DFT results

| formula | symmetry | system | experiment | method | remark | result |
|---|---|---|---|---|---|---|
| C24H28B2N16O2Sr | P-1 | - | - | r2SCAN+rVV10 | - | elastic constant (C44) 7.6 GPa; elastic constant (C55) 7.1 GPa; elastic constant (C66) 8.5 GPa; elastic constant (C14) -3.5 GPa; elastic constant (C15) 0.3 GPa; elastic constant (C16) 3.3 GPa |
| Ge11Sn | C222 | -1.5% biaxial strain parallel to (010), zero out-of-plane strain | - | r2SCAN | - | mean distance to the nearest neighbour 2.452 Å; shortest distance from Ge to its first shell of neighbours 2.437 Å; longest distance from Ge to its first shell of neighbours 2.575 Å |
| Sr2PaS4 | Pbam | - | - | HSE06 | - | calculated least direct gap 2.17 eV |
| CdB2O4 | Cccm | - | - | HSE06 | - | calculated band gap 4.83 eV |
| Y4AsSe3 | I4/mmm | - | - | r2SCAN | - | interband ε2 (3 eV) 2.5; interband ε2 (5 eV) 7.3 |
| Ga2N | I41/amd | - | - | PBEsol | - | density of states within about 0.2 eV of the Fermi level 0.539 states/eV per atom |
| F-43m ZnS(100) on R-3 BaSnF6(10-10) | - | - | - | r2SCAN+rVV10 with HSE06 band edges | - | valence offset (film less substrate) 5.55 eV; conduction offset (film less substrate) 1.20 eV |
| lead dioxide | C2/m | - | - | r2SCAN | - | bulk over shear modulus 2.34; longitudinal sound speed 3.48 km/s; transverse sound speed 1.81 km/s; mean sound speed 2.03 km/s; Debye temperature 247 K; minimum lattice thermal conductivity 0.66 W/(m K) |
| BCl12Gd6 | R-3 | - | - | r2SCAN+rVV10 shifted to the HSE06 gap | - | refractive index at long wavelengths 2.81; electronic permittivity 7.90; refractive index at 589 nm 2.70; birefringence at long wavelengths 0.460; birefringence at 589 nm 0.007; onset of direct absorption at 1 per μm 0.59 eV |
| As3MnS6Tl | P31c | - | - | r2SCAN | - | bulk modulus 17 GPa |
| Sc3In3HfSe8 | R-3m | at 300 K | - | r2SCAN+rVV10 | - | lattice thermal conductivity within one 100 nm grain (a) 0.90 W/(m K); lattice thermal conductivity within one 100 nm grain (b) 0.90 W/(m K); lattice thermal conductivity within one 100 nm grain (c) 0.35 W/(m K) |
| SrMoO3 | Imma | +0.75% uniaxial strain along [001] | - | HSE06 | doubtful | volume 12.4 Å³ per atom |
| PuB2C | R-3m | - | - | r2SCAN | - | electrons per atom (filled shells, C 2p) 3.1; band centre from the Fermi level (filled shells, C 2p) -4.71 eV |
| InScY2 | P4/mmm | - | - | r2SCAN | - | electrons per atom (filled shells, In 5p) 2.7; band centre from the Fermi level (filled shells, In 5p) -1.73 eV |
| Ni4SbSn3 | Pmm2 | (010) surface plane, terminated by half a layer of Ni, with SnSb beneath | - | r2SCAN | - | work function 4.11 eV |
| GaGdRh | Cmcm | - | - | r2SCAN | - | net moment 2.46 μB per atom |
| Pd16Se7 | I-43m | - | - | r2SCAN, Reuss's bound at 300 K | - | Reuss bulk modulus at 300 K by r2SCAN 120.8 GPa |
| PdSb | P21/m | - | - | r2SCAN | - | colour CIELAB (L*) 86; colour CIELAB (a*) -1; colour CIELAB (b*) 5; colour CIELAB (C*) 5 |
| BaCuGa2Pd | P4/nmm | (110) surface plane, 8.7 Å thick film | - | LDA | - | density of states within about 0.2 eV of the Fermi level 0.545 states/eV per atom |
| Ir6MoRh | P-6m2 | - | - | r2SCAN | - | mean Bader charge (Mo) 1.19 e; mean Bader charge (Rh) 0.16 e; mean Bader charge (Ir) -0.23 e |
| PbU | I41/amd | - | - | HSE06 | - | net moment 1.57 μB per atom |
| α-cesium lead chloride | - | - | density = 4.168 g/cm³ (cubic perovskite, 323 K, X-ray) | r2SCAN+rVV10 | - | energy above hull 27 meV/atom; cohesive energy 3.37 eV/atom; density 4.16 g/cm³; formation energy with spin-orbit coupling -1.749 eV/atom |
| amorphous antimony-tellurium-selenium (41 at.% Sb, 31 at.% Te and 28 at.% Se) | - | - | - | r2SCAN+rVV10 | a learned potential made the glass | harmonic heat capacity (500 K) 0.221 J/(g K); harmonic heat capacity (600 K) 0.222 J/(g K) |
| S8Sn2TaTi | - | neutral sulfur vacancy (V_S) (next to 2 Sn and 1 Ti) in a sheet, 36-atom supercell | - | HISS+SOC | - | work function 5.79 eV |